First-principles data

Crystal  Symmetry  Case  Method  Result
AgAuNi10  #12  -  PBEsol+DMFT  linear specific heat coefficient γ 271.1 mJ/(mol K²)
TiSeTe  #11  -  PBEsol+DMFT  linear specific heat coefficient γ 2.697 mJ/(mol K²)
Sr3NiO4  Immm  -  PET-MAD, harmonic, on a structure that the potential relaxed and DFT didn't  first phononic band gap edge ratio from a machine-learned interatomic potential (upper/lower, 1 when there is no gap) 1; zero-point energy from a machine-learned potential 50.5 meV per atom; S_vib (298 K, MLIP) 193.6 J/(mol K)
Mg3Pd12Ag  #123  -  DFT (r2SCAN)  energy above hull (E_hull) 12 meV per atom; cohesive energy of the solid 3.93 eV/atom; DOS(EF) 0.94 per eV per atom; bare Sommerfeld coefficient 35.4 mJ/(mol K²); calculated density 9.93 g cm⁻³
VSn4  #121  -  PBEsol+DMFT  linear specific heat coefficient γ 15.605 mJ/(mol K²)
BaWTeO5F2  P21/c  -  DFT (r2SCAN)  constant-volume heat capacity (Cv, 50 K) 51 J/(mol K); constant-volume heat capacity (Cv, 100 K) 101 J/(mol K); constant-volume heat capacity (Cv, 200 K) 164 J/(mol K); constant-volume heat capacity (Cv, 298 K) 197 J/(mol K); constant-volume heat capacity (Cv, 600 K) 232 J/(mol K); constant-volume heat capacity (Cv, 1000 K) 243 J/(mol K)
Rh4Co  #166  -  PBEsol+DMFT  linear specific heat coefficient γ 31.285 mJ/(mol K²)
TaNb2VSe8  #160  -  r2SCAN+rVV10  energy above hull (E_hull) 19 meV per atom; cohesive energy of the solid 4.98 eV/atom; DOS(EF) 0.33 per eV per atom; bare Sommerfeld coefficient 9.2 mJ/(mol K²); calculated density 6.62 g cm⁻³; heat of formation with spin-orbit effects included -0.944 eV/atom
Sr2PdCu4Ga3  #115  -  DFT (r2SCAN)  energy above hull (E_hull) 93 meV per atom; cohesive energy of the solid 3.48 eV/atom; DOS(EF) 0.43 per eV per atom; bare Sommerfeld coefficient 10.1 mJ/(mol K²); calculated density 6.63 g cm⁻³
Mg3Ga2Al  #72  -  DFT (r2SCAN)  energy above hull (E_hull) 25 meV per atom; cohesive energy of the solid 2.51 eV/atom; DOS(EF) 0.27 per eV per atom; bare Sommerfeld coefficient 3.90 mJ/(mol K²); calculated density 3.38 g cm⁻³
NiV11O18  #1  -  r2SCAN+U  energy above hull (E_hull) 15 meV per atom; DOS(EF) 0.23 per eV per atom; bare Sommerfeld coefficient 16.5 mJ/(mol K²); calculated density 4.98 g cm⁻³
CrPd4Ag  Pmmm  -  DFT (r2SCAN)  energy above hull (E_hull) 32 meV per atom; cohesive energy of the solid 3.89 eV/atom; DOS(EF) 0.95 per eV per atom; bare Sommerfeld coefficient 13.50 mJ/(mol K²); calculated density 10.69 g cm⁻³
PdGeSb  P21/c  -  DFT (r2SCAN)  energy above hull (E_hull) 34 meV per atom; cohesive energy of the solid 3.79 eV/atom; DOS(EF) 0.12 per eV per atom; bare Sommerfeld coefficient 0.87 mJ/(mol K²); calculated density 8.13 g cm⁻³; heat of formation with spin-orbit effects included -0.275 eV/atom
PtNiSe4  C2/m  on the lattice of PtNiS4  PBEsol+DMFT  linear specific heat coefficient γ 6.960 mJ/(mol K²)
Ni3GaGe3  #148  -  DFT (r2SCAN)  energy above hull (E_hull) 110 meV per atom; cohesive energy of the solid 4.23 eV/atom; DOS(EF) 0.24 per eV per atom; bare Sommerfeld coefficient 3.92 mJ/(mol K²); calculated density 7.62 g cm⁻³
MgIr4B4  #137  -  DFT (r2SCAN)  energy above hull (E_hull) 89 meV per atom; cohesive energy of the solid 6.41 eV/atom; DOS(EF) 0.30 per eV per atom; bare Sommerfeld coefficient 6.39 mJ/(mol K²); calculated density 13.37 g cm⁻³; heat of formation with spin-orbit effects included -0.275 eV/atom
Ba2IrO4  #142  -  DFT (r2SCAN)  entropy of lattice vibrations at 50 K 18.9 J/(mol K); entropy of lattice vibrations at 100 K 60.9 J/(mol K); entropy of lattice vibrations at 200 K 136.5 J/(mol K); entropy of lattice vibrations at 298 K 192.5 J/(mol K); entropy of lattice vibrations at 600 K 304.5 J/(mol K); entropy of lattice vibrations at 1000 K 391.3 J/(mol K)
Ni(VO)2(PO4)2  #14  -  r2SCAN+U  entropy of lattice vibrations at 50 K 9 J/(mol K); entropy of lattice vibrations at 100 K 45 J/(mol K); entropy of lattice vibrations at 200 K 138 J/(mol K); entropy of lattice vibrations at 298 K 225 J/(mol K); entropy of lattice vibrations at 600 K 428 J/(mol K); entropy of lattice vibrations at 1000 K 602 J/(mol K)
Y3MnTe  #11  -  r2SCAN+rVV10  energy above hull (E_hull) 38 meV per atom; cohesive energy of the solid 4.43 eV/atom; DOS(EF) 0.73 per eV per atom; bare Sommerfeld coefficient 8.65 mJ/(mol K²); calculated density 5.51 g cm⁻³; heat of formation with spin-orbit effects included -0.632 eV/atom
InAlO3  #62  -  r2SCAN, harmonic, at constant volume  r²SCAN-calculated harmonic lattice heat capacity Cv at 298 K 90.0 J/(mol K)
HfTa2Co2CuInSn2  P3m1  -  r2SCAN, quasi-harmonic to first order, at constant pressure, with the electrons' part, if any  heat capacity at constant pressure at room temperature (r2SCAN) 213.3 J/(mol K)
Au2Bi  -  -  DFT (r2SCAN)  reaction volume change ΔV/V0 (elements → compound) -10.1 %; heat of formation (ΔH_form) 5.16 kJ/mol; energy above competing phases 5.1 kJ/mol; Young's modulus E 64.0 GPa; B0 111 GPa; modulus of rigidity 23 GPa
SrMgSn6  Amm2  -  DFT (r2SCAN)  energy above hull (E_hull) 139 meV per atom; cohesive energy of the solid 3.02 eV/atom; DOS(EF) 0.42 per eV per atom; bare Sommerfeld coefficient 8.00 mJ/(mol K²); calculated density 5.91 g cm⁻³; heat of formation with spin-orbit effects included -0.136 eV/atom
VCoRuSi  #216  -  DFT (r2SCAN)  energy above hull (E_hull) 18 meV per atom; cohesive energy of the solid 5.63 eV/atom; DOS(EF) 0.31 per eV per atom; bare Sommerfeld coefficient 2.96 mJ/(mol K²); calculated density 8.14 g cm⁻³